Simulation summary

* Fe$_{39}$Co$_{25}$B$_{16}$P$_{20}$ metallic glass: r2SCAN (remark: a learned potential made the glass; this method failed its lab check) κ$_{ph}$ at 300 K 0.76 W/m-K
* a-Fe$_{57}$Si$_{20}$B$_{5}$P$_{18}$: r2SCAN (remark: a learned potential made the glass; this method failed its lab check) κ$_{ph}$ at 300 K 0.78 W/m-K
* amorphous Fe75B18Co7: r2SCAN (remark: a learned potential made the glass; this method failed its lab check) κ$_{ph}$ at 300 K 0.97 W/m-K
* amorphous Ni75B25: r2SCAN (remark: a learned potential made the glass; this method failed its lab check) κ$_{ph}$ at 300 K 0.96 W/m-K